formula & space group & functional & energy given off on taking up H2 [eV per molecule] & mass that the first step takes up as H2 [%] \\
\hline
Zr$_{5}$GaSb$_{3}$ & P6$_{3}$/mcm & r²SCAN & 0.60 & 0.68 \\